| compound | space group | functional | result |
|---|---|---|---|
| rubidium mercury gold selenide RbHgAuSe2 | P2/c | HSE | calculated minimum direct energy gap 2.54 eV; calculated E_g^SOC 1.91 eV; calculated minimum direct band gap with spin-orbit coupling 2.51 eV |
| silver palladium fluoride AgPd2F6 | P4_2/mnm | HSE | calculated minimum direct energy gap 1.28 eV |
| Tl2FePuO8 | P-1 | HSE | calculated minimum direct energy gap 1.56 eV |
| thallium lead indium chloride TlPb2InCl8 | P2/m | r2SCAN+rVV10 | calculated minimum direct energy gap 2.86 eV; calculated E_g^SOC 2.49 eV |